Simulation summary

With HSE06+D3, we obtain for AgNO3 (space group R3c) a volume of the conventional unit cell (hexagonal axes, Z = 6) of 389.7 Å³. Calculations on V₃P₂O₈ (space group P2₁/c, no. 14) with r2SCAN+U yield a volume of the conventional unit cell (26 atoms) of 302.4 Å³. With r2SCAN, we obtain for BiAs₃O₉ (space group Cc, no. 9) a volume of the conventional unit cell (Z = 4) of 853.3 Å³. With PBE, we obtain for RuTaN₂ (space group P6̄, no. 174) a volume of the conventional unit cell of 133.5 Å³ and a number of formula units Z of 3. Calculations on Ga₂TeSe (space group P3m1, no. 156) with HSE06+D3 yield a volume of the conventional unit cell of 222.6 Å³ and a number of formula units Z of 2. Calculations on CrVO4-type AlPO₄ with PBEsol yield a volume of the conventional unit cell of 233.0 Å³ and a number of atoms in the cell of 24. With HSE06, we obtain for Al₄Ni₂PtCu (space group C2/m, no. 12) a volume of the conventional unit cell (16 atoms) of 204.9 Å³ and a volume per atom of 12.80 Å³. Calculations on MoN₂ (space group P6₄22, no. 181) with PBEsol yield a volume of the conventional unit cell (9 atoms) of 184.9 Å³.